Q: What does GW (G0W0 from PBE) give for zinc-blende cadmium monosulfide (space group F-43m)?
A: The calculated smallest direct gap is 1.925 eV.
As measured, it has a band gap of 2.42 eV (sphalerite, 298 K).

Task: estimate the PBEsol result for hexagonal ZrWC2 (space group P-6m2).
Answer: elastic constant C13 165.8 GPa, elastic constant C33 623.0 GPa, elastic constant C44 118.8 GPa, Drude plasma energy (mean over directions) 3.476 eV, Drude plasma energy (in the basal plane) 2.871 eV and Drude plasma energy (along c) 4.446 eV

Q: What does r²SCAN give for tetragonal Ti2VFe4Al (space group P4/mmm)?
A: The formation energy is -0.21 eV/atom.

Q: What does r²SCAN give for Pd2Pt3Ga (space group P63/mcm)?
A: The volume is 14.9 Å³/atom.

Q: What does PET-MAD-S 1.6 (machine-learned potential) give for hexagonal SnCu (space group P63/mmc) (at the lattice parameters of AlCu)?
A: The elastic constant C44 is 56.85 GPa, the Poisson's ratio (Hill average) is 0.411, the longitudinal speed of sound in a polycrystal is 5.984 km/s, the transverse speed of sound in a polycrystal is 2.320 km/s and the elastic Debye temperature is 330.6 K.

Task: estimate the r2SCAN+rVV10 result for orthorhombic SnGeSe2 (space group Pmc21).
Answer: static dielectric constant 27.3

Task: estimate the MEAM (force field) result for monoclinic MnFeCo2Ni4 (space group C2/m).
Answer: volume 11.3 Å³/atom

Task: estimate the SevenNet-l3i5 (machine-learned potential) result for monoclinic LiScVS4 (space group P2/m).
Answer: shear modulus (Hill average) 15.60 GPa, Young's modulus (Hill average) 40.70 GPa, Poisson's ratio (Hill average) 0.305, longitudinal speed of sound in a polycrystal 4.397 km/s, transverse speed of sound in a polycrystal 2.330 km/s and elastic Debye temperature 290.1 K